Calculated properties

MgCu2-type GdAl2 was studied in rev-vdW-DF2, where its magnetic moment per formula unit equals 7.36 μB.
intermetallic MnNi4 (I4/m, tetragonal) was studied in HSE12, where its net moment per formula unit equals 6.92 μB.
Within DFT-PBE, A15 V3Al (remark: other calculations of this phase find no net moment) is found to have a total spin moment of 1.07 μB/formula unit.
Within DFT-r2SCAN, PrCrO3 (praseodymium chromium oxide) (R-3c, rhombohedral) (remark: another spin order may be lower) is found to have a magnetic moment of 5.0 μB/formula unit.
Within DFT-r2SCAN, intermetallic Ni5Ag3 (Fmmm, orthorhombic) (remark: another spin order may be lower) is found to have a magnetic moment of 3.05 μB per formula unit.
Within OFR2, Na2Co2TeO6 (C2/m, monoclinic) (remark: other calculations of this phase find no net moment) is found to have a net moment of 6.00 μB/formula unit.
MnFe (Cmmm) was studied in DFT-PBEsol (remark: doubtful), where its total magnetic moment equals 0.01 μB per formula unit.
Within optB88-vdW, α-NiMoO4 is found to have a magnetic moment of 2.00 μB/formula unit.
Within r²SCAN0, CsCl-type LuIr is found to have a magnetic moment per formula unit of 0.1 μB.
inverse Heusler Mn2CoSi (F-43m, cubic) was studied in DFT-PBEsol, where its net moment equals 3.00 μB/formula unit.
YRuVO6 (yttrium ruthenium vanadium oxide) (C2, monoclinic) was studied in DFT-r2SCAN, where its magnetic moment equals 0.00 μB per formula unit.
Within DFT-r2SCAN, Ga4NbO8 (C2/m) is found to have a magnetic moment of 0.00 μB per formula unit.
Sr2ZrReO6 (strontium zirconium rhenium oxide) (C2/m, monoclinic) was studied in DFT-r2SCAN, where its total spin moment equals 0.00 μB/formula unit.
Within DFT-r2SCAN, MnCoB2 (manganese cobalt boride) (Amm2, orthorhombic) is found to have a magnetic moment per formula unit of 3.5 μB.
BaNi3Co2O10 (barium nickel cobalt oxide) (C2/m, monoclinic) was studied in DFT-HSE06, where its total spin moment equals 0.00 μB/formula unit.
ScCrC2 (Pmmn) was studied in DFT-PBEsol (remark: the magnetic order is undecided), where its net magnetic moment equals 0.5 μB per formula unit.
Within DFT-r2SCAN, Fe2NiPdTe8 (iron nickel palladium telluride) (C2/m, monoclinic) (remark: another spin order may be lower) is found to have a net moment of 2.23 μB/formula unit.
Within r²SCAN+rVV10, La7Ta3W4O30 (R3) is found to have a total magnetic moment of 0.00 μB/formula unit.
Within DFT-r2SCAN, ThSi2-type BaGe2 (I41/amd) is found to have a magnetic moment per formula unit of 0.00 μB.
PrNdW2N6 (praseodymium neodymium tungsten nitride) (P21/m, monoclinic) was studied in r²SCANh (remark: 4f moments left out), where its magnetic moment equals 0.00 μB per formula unit.
Within r²SCAN+rVV10, B1 RbCl is found to have a net moment per formula unit of 0.00 μB.
Fe6PbSi (iron lead silicide) (P4/mmm, tetragonal) was studied in DFT-PBEsol, where its net magnetic moment equals 11.55 μB per formula unit.
YFeScCrN4 (P21/m) was studied in DFT-r2SCAN, where its magnetic moment per formula unit equals 0.00 μB.
Co4Ni (Immm) was studied in DFT-HSE06 (remark: doubtful: the cell isn't fully relaxed), where its total magnetic moment per formula unit equals 8.75 μB.